DFT results

Crystal & Symmetry & Functional & Remark & Formation energy [eV per atom] \\
\hline
Be3CdZn3S7 & R3m & LDA & doubtful: it includes the strain energy of another functional's geometry & -0.91 \\